MS2 predicts that rutile CrO₂ (P4₂/mnm, No. 136) has a ΔEf of -2.11 eV per atom. Experimentally, it has a formation enthalpy of -143 kcal/mol.
r²SCAN predicts that Cu₅AlO₄ (R-3m, No. 166) has a ΔEf of -1.17 eV per atom.
PBE0 predicts that theta-CuAl2 (I4/mcm) has a ΔEf of -0.16 eV per atom. When it is measured, the formation enthalpy is -9.75 kcal/mol (298 K).
MACE-MPA-0 (machine-learned potential) gives LuZnSn (P6₃/mmc, No. 194) a ΔEf of -0.44 eV per atom.
r²SCAN+U predicts that SrCeO2Br (Cmc21) has a ΔEf of -3.22 eV per atom.
r²SCAN predicts that Sr8Au3Si12 (Cmm2) has a ΔEf of -0.62 eV per atom.
PBEsol gives Fe₃InCd₂ (P4/mmm, No. 123) a ΔEf of 0.34 eV per atom.
r²SCAN+rVV10 gives Y₄Sb₃Te₃ (P4mm, No. 99) a ΔEf of -1.39 eV per atom.
rVV10 gives C2H3CuClN (P21/m) a ΔEf of -0.16 eV per atom.
PBEsol gives TaW₄MoAs₆ (P3m1, No. 156) a ΔEf of 0.35 eV per atom.
r²SCAN predicts that Mg16Cr7WN24 (Pm) has a ΔEf of -0.88 eV per atom.
r²SCAN+rVV10 gives Ag2ZnSnS4 (I-42m) a ΔEf of -0.47 eV per atom.
r²SCAN+rVV10 gives Ag₂SbSe₃ (Cmc2₁, No. 36) a ΔEf of -0.07 eV per atom.
r²SCAN+rVV10 gives K₂Au₂P₂Se₆ (C2/m, No. 12) a ΔEf of -0.55 eV per atom.
LDA predicts that tetragonal Ta₅Si₃ has a ΔEf of -0.66 eV per atom. Experiment gives it a formation enthalpy of -76 kcal/mol (298 K).
r²SCAN predicts that Y₂MgAg (P4/mmm, No. 123) has a ΔEf of -0.20 eV per atom.
r²SCAN+rVV10 predicts that Y₃O₃TeCl (P4mm, No. 99) has a ΔEf of -3.23 eV per atom.
vdW-DF-C09 gives KBaSb (P63/mmc) a ΔEf of -0.97 eV per atom.
MACE-MPA-0+D3(BJ) (machine-learned potential) predicts that MgAl2O4 spinel (Fd-3m) has a ΔEf of -3.21 eV per atom. Experiment gives it a formation enthalpy of -2299.3 kJ/mol (spinel, 298 K).
r²SCAN predicts that La₂ZnO₄ (Cmce, No. 64) has a ΔEf of -3.04 eV per atom.
r²SCAN gives Ba₂YAg₅S₆ (C2/m, No. 12) a ΔEf of -1.24 eV per atom.
rev-vdW-DF2 gives Ge₃S₂Se (C2/c, No. 15) a ΔEf of -0.38 eV per atom.
r²SCAN predicts that LuBiRu₂O₇ (Imma, No. 74) has a ΔEf of -1.82 eV per atom.
r²SCAN predicts that TaNb₅As₂P₄ (Imm2, No. 44) has a ΔEf of -0.98 eV per atom.